First-principles data

When AlCo$_{3}$Mn$_{2}$ (space group Cmmm) is calculated with r²SCAN+DMFT at 600 K with a fixed double counting, paramagnetic, the energy gap from paramagnetic DMFT is 0.0 eV, the highest DMFT-calculated instantaneous local moment along the quantization axis is 3.38 μ_B and the largest dynamically screened local magnetic moment along a single axis in the paramagnetic phase (DMFT) is 3.13 μ_B. We ran r²SCAN+DMFT at 600 K with a fixed double counting, paramagnetic on A15 trimolybdenum silicide and found that its energy gap from paramagnetic DMFT is 0.0 eV, its DFT+DMFT mass enhancement factor is 1.10, its highest DMFT-calculated instantaneous local moment along the quantization axis is 1.73 μ_B and its largest dynamically screened local magnetic moment along a single axis in the paramagnetic phase (DMFT) is 0.00 μ_B. Measurements on it find a band gap of 0 eV (a metal, no gap). We ran PBEsol+DMFT at 600 K with a fixed double counting, paramagnetic on CoScSi (space group Pnma) (double counting: fixed, bands: pbesol, kelvin: 600) and found that its energy gap from paramagnetic DMFT is 0.0 eV, its DFT+DMFT mass enhancement factor is 1.17, its Sommerfeld parameter γ per f.u. in dynamical mean-field theory (DMFT) is 4.3 mJ/(mol K²), its largest dynamically screened local magnetic moment along a single axis in the paramagnetic phase (DMFT) is 0.10 μ_B and its highest DMFT-calculated instantaneous local moment along the quantization axis is 1.38 μ_B. We ran PBEsol+DMFT at 600 K with a fixed double counting, paramagnetic on Fe3Rh4In (space group Im-3m) (double counting: fixed, bands: pbesol, kelvin: 600) and found that its energy gap from paramagnetic DMFT is 0.0 eV, its largest dynamically screened local magnetic moment along a single axis in the paramagnetic phase (DMFT) is 2.92 μ_B and its highest DMFT-calculated instantaneous local moment along the quantization axis is 3.06 μ_B. When BiTiLa (space group P4/nmm) (double counting: fixed, bands: pbesol, kelvin: 600) is calculated with PBEsol+DMFT at 600 K with a fixed double counting, paramagnetic, the energy gap from paramagnetic DMFT is 0.0 eV, the DFT+DMFT mass enhancement factor is 1.38, the Sommerfeld parameter γ per f.u. in dynamical mean-field theory (DMFT) is 13.7 mJ/(mol K²), the largest dynamically screened local magnetic moment along a single axis in the paramagnetic phase (DMFT) is 0.61 μ_B and the highest DMFT-calculated instantaneous local moment along the quantization axis is 1.78 μ_B. We ran r²SCAN+DMFT at 600 K with a fixed double counting, paramagnetic on Mn$_{2}$Ti$_{4}$Sc (space group R$\bar{3}$m) (double counting: fixed, bands: r2scan, kelvin: 600) and found that its energy gap from paramagnetic DMFT is 0.0 eV, its largest dynamically screened local magnetic moment along a single axis in the paramagnetic phase (DMFT) is 1.33 μ_B and its highest DMFT-calculated instantaneous local moment along the quantization axis is 2.34 μ_B. When Mn$_{2}$Ti (space group P6$_{3}$/mmc) (j: 0.9, double counting: fixed, bands: r2scan, kelvin: 600) is calculated with r²SCAN+DMFT at 600 K with J = 0.9 eV and a fixed double counting, paramagnetic, the energy gap from paramagnetic DMFT is 0.0 eV, the largest dynamically screened local magnetic moment along a single axis in the paramagnetic phase (DMFT) is 1.12 μ_B and the highest DMFT-calculated instantaneous local moment along the quantization axis is 2.42 μ_B. We ran PBEsol+DMFT at 600 K with a fixed double counting, paramagnetic on CdNi$_{4}$Gd (space group F$\bar{4}$3m) and found that its energy gap from paramagnetic DMFT is 0.0 eV, its DFT+DMFT mass enhancement factor is 1.57, its Sommerfeld parameter γ per f.u. in dynamical mean-field theory (DMFT) is 14.9 mJ/(mol K²), its highest DMFT-calculated instantaneous local moment along the quantization axis is 1.00 μ_B and its largest dynamically screened local magnetic moment along a single axis in the paramagnetic phase (DMFT) is 0.12 μ_B. We ran r²SCAN+DMFT at 600 K with a fixed double counting, paramagnetic on Ni$_{3}$Fe$_{2}$LiSb$_{3}$ (space group Imm2) (double counting: fixed, bands: r2scan, kelvin: 600) and found that its energy gap from paramagnetic DMFT is 0.0 eV, its largest dynamically screened local magnetic moment along a single axis in the paramagnetic phase (DMFT) is 2.58 μ_B and its highest DMFT-calculated instantaneous local moment along the quantization axis is 2.80 μ_B. We ran PBEsol+DMFT at 600 K, paramagnetic on Tl2V2O7 (space group Fd-3m) (double counting: following, bands: pbesol, kelvin: 600) and found that its energy gap from paramagnetic DMFT is 0.0 eV, its DFT+DMFT mass enhancement factor is 1.40, its Sommerfeld parameter γ per f.u. in dynamical mean-field theory (DMFT) is 21.0 mJ/(mol K²), its largest dynamically screened local magnetic moment along a single axis in the paramagnetic phase (DMFT) is 0.32 μ_B and its highest DMFT-calculated instantaneous local moment along the quantization axis is 1.50 μ_B. When AlCo$_{9}$ (space group P4/m) (double counting: fixed, bands: r2scan, kelvin: 600) is calculated with r²SCAN+DMFT at 600 K with a fixed double counting, paramagnetic, the energy gap from paramagnetic DMFT is 0.0 eV, the largest dynamically screened local magnetic moment along a single axis in the paramagnetic phase (DMFT) is 1.04 μ_B and the highest DMFT-calculated instantaneous local moment along the quantization axis is 1.66 μ_B. We ran r²SCAN+DMFT at 600 K with a fixed double counting, paramagnetic on MnW$_{2}$B$_{4}$ (space group Immm) (double counting: fixed, bands: r2scan, kelvin: 600) and found that its energy gap from paramagnetic DMFT is 0.0 eV, its largest dynamically screened local magnetic moment along a single axis in the paramagnetic phase (DMFT) is 1.28 μ_B and its highest DMFT-calculated instantaneous local moment along the quantization axis is 2.24 μ_B.